Calculated properties

Task: estimate the r2SCAN meta-GGA result for GaLaCaGe (Amm2).
Answer: absorptive part of the interband relative permittivity at 0.5 eV 19, absorptive part of the interband relative permittivity at 0.75 eV 18, absorptive part of the interband relative permittivity at 1 eV 17, absorptive part of the interband relative permittivity at 1.25 eV 18, absorptive part of the interband relative permittivity at 1.5 eV 16 and absorptive part of the interband relative permittivity at 2 eV 14

Task: estimate the r2SCAN meta-GGA result for Sr2Ir4ZnSn3 (P-4m2).
Answer: absorptive part of the interband relative permittivity at 3 eV 9.3 and absorptive part of the interband relative permittivity at 5 eV 4.8

Q: What does r2SCAN meta-GGA give for PdRh$_3$Ti$_8$ (P4/mmm)?
A: The absorptive part of the interband relative permittivity at 0.5 eV is 67, the absorptive part of the interband relative permittivity at 0.75 eV is 58, the absorptive part of the interband relative permittivity at 1 eV is 38, the absorptive part of the interband relative permittivity at 1.25 eV is 35, the absorptive part of the interband relative permittivity at 1.5 eV is 30 and the absorptive part of the interband relative permittivity at 2 eV is 35.

Q: What does r²SCAN+rVV10 give for IrY$_4$Te$_2$S (P2/m)?
A: The absorptive part of the interband relative permittivity at 0.5 eV is 33, the absorptive part of the interband relative permittivity at 0.75 eV is 22, the absorptive part of the interband relative permittivity at 1 eV is 7.6, the absorptive part of the interband relative permittivity at 1.25 eV is 4.1, the absorptive part of the interband relative permittivity at 1.5 eV is 3.2 and the absorptive part of the interband relative permittivity at 2 eV is 4.1.

Q: What does r2SCAN meta-GGA give for SnZnZr$_6$ (Pm$\bar{3}$)?
A: The absorptive part of the interband relative permittivity at 3 eV is 10 and the absorptive part of the interband relative permittivity at 5 eV is 7.6.

Q: What does r2SCAN meta-GGA give for CuNi$_3$Mg$_2$ (R$\bar{3}$m)?
A: The absorptive part of the interband relative permittivity at 3 eV is 10 and the absorptive part of the interband relative permittivity at 5 eV is 5.1.

Task: estimate the r2SCAN meta-GGA result for SnZn$_2$Sc$_5$ (I4/mcm).
Answer: absorptive part of the interband relative permittivity at 0.5 eV 71, absorptive part of the interband relative permittivity at 0.75 eV 56, absorptive part of the interband relative permittivity at 1 eV 44, absorptive part of the interband relative permittivity at 1.25 eV 27, absorptive part of the interband relative permittivity at 1.5 eV 18 and absorptive part of the interband relative permittivity at 2 eV 9.3

Task: estimate the r2SCAN meta-GGA result for CuPd$_6$Ba$_2$Si (C2/m).
Answer: absorptive part of the interband relative permittivity at 0.5 eV 25, absorptive part of the interband relative permittivity at 0.75 eV 18, absorptive part of the interband relative permittivity at 1 eV 17, absorptive part of the interband relative permittivity at 1.25 eV 17, absorptive part of the interband relative permittivity at 1.5 eV 20 and absorptive part of the interband relative permittivity at 2 eV 19

Task: estimate the r2SCAN meta-GGA result for molybdenum triboride (R$\bar{3}$m).
Answer: absorptive part of the interband relative permittivity at 0.5 eV 19, absorptive part of the interband relative permittivity at 0.75 eV 15, absorptive part of the interband relative permittivity at 1 eV 14, absorptive part of the interband relative permittivity at 1.25 eV 16, absorptive part of the interband relative permittivity at 1.5 eV 17 and absorptive part of the interband relative permittivity at 2 eV 14

Task: estimate the r2SCAN meta-GGA result for NbHf$_2$Ge (P4/mmm).
Answer: absorptive part of the interband relative permittivity at 0.5 eV 45, absorptive part of the interband relative permittivity at 0.75 eV 42, absorptive part of the interband relative permittivity at 1 eV 34, absorptive part of the interband relative permittivity at 1.25 eV 29, absorptive part of the interband relative permittivity at 1.5 eV 28 and absorptive part of the interband relative permittivity at 2 eV 20

Task: estimate the r2SCAN meta-GGA result for BiAgLaO (P4/nmm).
Answer: absorptive part of the interband relative permittivity at 0.5 eV 6.3, absorptive part of the interband relative permittivity at 0.75 eV 4.8, absorptive part of the interband relative permittivity at 1 eV 6.3, absorptive part of the interband relative permittivity at 1.25 eV 2.5, absorptive part of the interband relative permittivity at 1.5 eV 2.0 and absorptive part of the interband relative permittivity at 2 eV 1.4

Q: What does r2SCAN meta-GGA give for HfZrPt4Al2 (P-6m2)?
A: The absorptive part of the interband relative permittivity at 0.5 eV is 24, the absorptive part of the interband relative permittivity at 0.75 eV is 15, the absorptive part of the interband relative permittivity at 1 eV is 8.1, the absorptive part of the interband relative permittivity at 1.25 eV is 12, the absorptive part of the interband relative permittivity at 1.5 eV is 16 and the absorptive part of the interband relative permittivity at 2 eV is 11.

Task: estimate the r2SCAN meta-GGA result for W$_3$Ta$_5$ (Cmmm).
Answer: absorptive part of the interband relative permittivity at 0.5 eV 56, absorptive part of the interband relative permittivity at 0.75 eV 18, absorptive part of the interband relative permittivity at 1 eV 12, absorptive part of the interband relative permittivity at 1.25 eV 12, absorptive part of the interband relative permittivity at 1.5 eV 15 and absorptive part of the interband relative permittivity at 2 eV 14

Task: estimate the r2SCAN meta-GGA result for Zn$_3$AuCa$_2$ (Fmmm).
Answer: absorptive part of the interband relative permittivity at 0.5 eV 66, absorptive part of the interband relative permittivity at 0.75 eV 22, absorptive part of the interband relative permittivity at 1 eV 13, absorptive part of the interband relative permittivity at 1.25 eV 19, absorptive part of the interband relative permittivity at 1.5 eV 16 and absorptive part of the interband relative permittivity at 2 eV 7.5

Task: estimate the r2SCAN meta-GGA result for MgLa$_3$ (I4/mmm).
Answer: absorptive part of the interband relative permittivity at 3 eV 7.5 and absorptive part of the interband relative permittivity at 5 eV 3.8

Q: What does r²SCAN+rVV10 give for PdY$_6$Te$_5$ (C2/m)?
A: The absorptive part of the interband relative permittivity at 0.5 eV is 38, the absorptive part of the interband relative permittivity at 0.75 eV is 27, the absorptive part of the interband relative permittivity at 1 eV is 21, the absorptive part of the interband relative permittivity at 1.25 eV is 14, the absorptive part of the interband relative permittivity at 1.5 eV is 10 and the absorptive part of the interband relative permittivity at 2 eV is 5.6.

Q: What does r²SCAN+rVV10 give for bismuth monotelluride (P$\bar{3}$m1)?
A: The absorptive part of the interband relative permittivity at 3 eV is 16 and the absorptive part of the interband relative permittivity at 5 eV is 2.2.

Q: What does r2SCAN meta-GGA give for RhCu6Au (P4/mmm)?
A: The absorptive part of the interband relative permittivity at 3 eV is 10 and the absorptive part of the interband relative permittivity at 5 eV is 5.1.

Q: What does r2SCAN meta-GGA give for PtRhNiTa (I$\bar{4}$m2)?
A: The absorptive part of the interband relative permittivity at 3 eV is 26 and the absorptive part of the interband relative permittivity at 5 eV is 9.6.

Q: What does r2SCAN meta-GGA give for Mo$_6$Ta (I4/mmm)?
A: The absorptive part of the interband relative permittivity at 3 eV is 23 and the absorptive part of the interband relative permittivity at 5 eV is 18.

Task: estimate the r2SCAN meta-GGA result for Ga$_4$Pd$_2$RuLa (R$\bar{3}$m).
Answer: absorptive part of the interband relative permittivity at 0.5 eV 13, absorptive part of the interband relative permittivity at 0.75 eV 17, absorptive part of the interband relative permittivity at 1 eV 36, absorptive part of the interband relative permittivity at 1.25 eV 20, absorptive part of the interband relative permittivity at 1.5 eV 17 and absorptive part of the interband relative permittivity at 2 eV 17

Q: What does r2SCAN meta-GGA give for Pd$_3$Mg$_2$Y$_3$ (P6$_3$/mcm)?
A: The absorptive part of the interband relative permittivity at 0.5 eV is 69, the absorptive part of the interband relative permittivity at 0.75 eV is 65, the absorptive part of the interband relative permittivity at 1 eV is 52, the absorptive part of the interband relative permittivity at 1.25 eV is 33, the absorptive part of the interband relative permittivity at 1.5 eV is 19 and the absorptive part of the interband relative permittivity at 2 eV is 15.

Q: What does r2SCAN meta-GGA give for GaNiCoZr (F$\bar{4}$3m)?
A: The absorptive part of the interband relative permittivity at 3 eV is 15 and the absorptive part of the interband relative permittivity at 5 eV is 12.

Q: What does r2SCAN meta-GGA give for Al$_8$YCa$_3$ (R3m)?
A: The absorptive part of the interband relative permittivity at 0.5 eV is 92, the absorptive part of the interband relative permittivity at 0.75 eV is 47, the absorptive part of the interband relative permittivity at 1 eV is 29, the absorptive part of the interband relative permittivity at 1.25 eV is 19, the absorptive part of the interband relative permittivity at 1.5 eV is 20 and the absorptive part of the interband relative permittivity at 2 eV is 19.

Task: estimate the r2SCAN meta-GGA result for CaIr4Si3 (P4/mmm).
Answer: absorptive part of the interband relative permittivity at 0.5 eV 70, absorptive part of the interband relative permittivity at 0.75 eV 43, absorptive part of the interband relative permittivity at 1 eV 24, absorptive part of the interband relative permittivity at 1.25 eV 16, absorptive part of the interband relative permittivity at 1.5 eV 9.2 and absorptive part of the interband relative permittivity at 2 eV 13

Task: estimate the r2SCAN meta-GGA result for SnHf$_2$N MAX phase.
Answer: absorptive part of the interband relative permittivity at 0.5 eV 30, absorptive part of the interband relative permittivity at 0.75 eV 38, absorptive part of the interband relative permittivity at 1 eV 41, absorptive part of the interband relative permittivity at 1.25 eV 27, absorptive part of the interband relative permittivity at 1.5 eV 18 and absorptive part of the interband relative permittivity at 2 eV 17

Task: estimate the r2SCAN meta-GGA result for Pd$_4$MgCa$_2$Sb$_3$ (P$\bar{4}$m2).
Answer: absorptive part of the interband relative permittivity at 0.5 eV 64, absorptive part of the interband relative permittivity at 0.75 eV 38, absorptive part of the interband relative permittivity at 1 eV 21, absorptive part of the interband relative permittivity at 1.25 eV 15, absorptive part of the interband relative permittivity at 1.5 eV 18 and absorptive part of the interband relative permittivity at 2 eV 7.7

Q: What does r2SCAN meta-GGA give for Ga$_2$CuZr$_2$ (C2/m)?
A: The absorptive part of the interband relative permittivity at 0.5 eV is 41, the absorptive part of the interband relative permittivity at 0.75 eV is 44, the absorptive part of the interband relative permittivity at 1 eV is 35, the absorptive part of the interband relative permittivity at 1.25 eV is 29, the absorptive part of the interband relative permittivity at 1.5 eV is 22 and the absorptive part of the interband relative permittivity at 2 eV is 15.

Q: What does r2SCAN meta-GGA give for AgPdCaSr (F$\bar{4}$3m)?
A: The absorptive part of the interband relative permittivity at 3 eV is 6.1 and the absorptive part of the interband relative permittivity at 5 eV is 2.9.

Q: What does r2SCAN meta-GGA give for Y$_2$PS (P4/mmm)?
A: The absorptive part of the interband relative permittivity at 0.5 eV is 11, the absorptive part of the interband relative permittivity at 0.75 eV is 5.7, the absorptive part of the interband relative permittivity at 1 eV is 2.1, the absorptive part of the interband relative permittivity at 1.25 eV is 1.1, the absorptive part of the interband relative permittivity at 1.5 eV is 1.0 and the absorptive part of the interband relative permittivity at 2 eV is 1.5.

Task: estimate the r2SCAN meta-GGA result for Zn$_3$AgLa$_4$ (P4/mmm).
Answer: absorptive part of the interband relative permittivity at 3 eV 7.7 and absorptive part of the interband relative permittivity at 5 eV 6.9

Q: What does r2SCAN meta-GGA give for CoScAs$_2$ (P4/nmm)?
A: The absorptive part of the interband relative permittivity at 3 eV is 12 and the absorptive part of the interband relative permittivity at 5 eV is 7.6.